Simulation summary

At the Boltzmann equation in r2SCAN level, chalcopyrite CuBSe₂ shows a share of the lattice thermal conductivity that is tunnelling between modes at 300 K by the Boltzmann equation in r2SCAN of 2.64 %, a ratio of the best direction's lattice thermal conductivity to the worst's at 300 K by the Boltzmann equation in r2SCAN of 1.15, a lattice thermal conductivity in its worst direction at 300 K by the Boltzmann equation in r2SCAN of 6.92 W/(m K), a mean width of the phonons, as a share of their frequency, at 300 K by the Boltzmann equation in r2SCAN of 1.38 % and a mean lattice thermal conductivity at 300 K by the Boltzmann equation in r2SCAN of 7.27 W/(m K).